DFT-r2SCAN run on rhombohedral Hf2GeN4 (R-3, No. 148) finished: total spin moment = 0.00 μB per formula unit